First-principles data

Y5Si3H [No. 193] by r2SCAN => worst-axis resistivity scaling figure of merit ρ_0 × λ 43.4 ×10⁻¹⁶ Ω m²
TiTaGaC [No. 186] by r2SCAN => worst-axis resistivity scaling figure of merit ρ_0 × λ 21.6 ×10⁻¹⁶ Ω m²
LaRh2Si2 [P4/nmm] by r2SCAN => worst-axis resistivity scaling figure of merit ρ_0 × λ 45.3 ×10⁻¹⁶ Ω m²
AgMn3(CO3)4 [No. 155] by r2SCAN+U => worst-axis resistivity scaling figure of merit ρ_0 × λ 73.1 ×10⁻¹⁶ Ω m², degree of spin polarization of the current 100 %
Ba5Au2N2 [C2/m] by r2SCAN+rVV10 => worst-axis resistivity scaling figure of merit ρ_0 × λ 87.2 ×10⁻¹⁶ Ω m²
Cu6Se2S [No. 12] by r2SCAN => worst-axis resistivity scaling figure of merit ρ_0 × λ 551 ×10⁻¹⁶ Ω m²
Ca3Mg2Cu4 [C2/m] by r2SCAN => worst-axis resistivity scaling figure of merit ρ_0 × λ 23.5 ×10⁻¹⁶ Ω m²
SrCaBi3 [No. 52] by r2SCAN+rVV10 => worst-axis resistivity scaling figure of merit ρ_0 × λ 87.9 ×10⁻¹⁶ Ω m²